DFT results

| Crystal | Space group | Method | Result |
|---|---|---|---|
| orthorhombic EuSO4F | Pnma | r2SCAN meta-GGA | mean Eu Bader volume 14.7 Å3; mean S Bader volume 3.5 Å3; mean O Bader volume 15.6 Å3; mean F Bader volume 15.9 Å3 |
| monoclinic InSbO4 | P2_1/c | r2SCAN meta-GGA | mean In Bader volume 11.6 Å3; mean Sb Bader volume 8.9 Å3; mean O Bader volume 12.8 Å3 |
| monoclinic C2H7N5O4 | P2_1/c | r2SCAN+rVV10 | mean C Bader volume 6.0 Å3; mean H Bader volume 3.0 Å3; mean O Bader volume 15.0 Å3; mean N Bader volume 12.2 Å3 |
| rhombohedral lithium scandium protactinium selenide (LiSc2PaSe6) | R3 | r2SCAN+rVV10 | mean Li Bader volume 4.0 Å3; mean Sc Bader volume 10.9 Å3; mean Pa Bader volume 19.9 Å3; mean Se Bader volume 34.3 Å3 |
| orthorhombic copper zinc germanide (Cu8ZnGe2) | Immm | r2SCAN meta-GGA | mean Cu Bader volume 12.3 Å3; mean Zn Bader volume 12.0 Å3; mean Ge Bader volume 15.2 Å3 |
| hexagonal intermetallic Ce3NiPt2In3 | P-62m | r2SCAN meta-GGA | mean Ce Bader volume 20.7 Å3; mean Ni Bader volume 17.7 Å3; mean Pt Bader volume 27.2 Å3; mean In Bader volume 22.8 Å3 |
| hexagonal intermetallic Yb5Pb3 | P6_3/mcm | r2SCAN meta-GGA | mean Yb Bader volume 21.0 Å3; mean Pb Bader volume 48.3 Å3 |
| triclinic intermetallic Zn2Ga2Al3 | P-1 | r2SCAN meta-GGA | mean Zn Bader volume 18.0 Å3; mean Ga Bader volume 21.0 Å3; mean Al Bader volume 13.8 Å3 |
| rhombohedral intermetallic Ca3ScAl8 | R3m | r2SCAN meta-GGA | mean Ca Bader volume 14.2 Å3; mean Sc Bader volume 14.1 Å3; mean Al Bader volume 23.4 Å3 |
| tetragonal intermetallic Li4BaAg2 | P4_2/mnm | r2SCAN meta-GGA | mean Li Bader volume 4.4 Å3; mean Ba Bader volume 31.2 Å3; mean Ag Bader volume 57.6 Å3 |
| monoclinic chromium titanium oxide (CrTiO4) | P2/c | r2SCAN+U | mean Cr Bader volume 6.8 Å3; mean Ti Bader volume 6.8 Å3; mean O Bader volume 11.3 Å3 |
| triclinic C16H14CdN6S4 | P-1 | r2SCAN+rVV10 | mean Cd Bader volume 15.3 Å3; mean C Bader volume 10.7 Å3; mean N Bader volume 17.6 Å3; mean H Bader volume 5.5 Å3; mean S Bader volume 31.4 Å3 |
| orthorhombic magnesium palladium telluride (Mg2Pd8Te) | Immm | r2SCAN meta-GGA | mean Mg Bader volume 5.5 Å3; mean Pd Bader volume 19.0 Å3; mean Te Bader volume 17.8 Å3 |
| tetragonal calcium platinum germanide (Ca5PtGe2) | I4/mcm | r2SCAN meta-GGA | mean Ca Bader volume 16.4 Å3; mean Pt Bader volume 54.3 Å3; mean Ge Bader volume 37.7 Å3 |
| VMnPd3 | C2/c | r2SCAN meta-GGA | mean V Bader volume 10.8 Å3; mean Mn Bader volume 11.4 Å3; mean Pd Bader volume 17.0 Å3 |
| orthorhombic intermetallic Ta4RhIr3 | Pmmm | r2SCAN meta-GGA | mean Ta Bader volume 13.0 Å3; mean Rh Bader volume 16.8 Å3; mean Ir Bader volume 19.1 Å3 |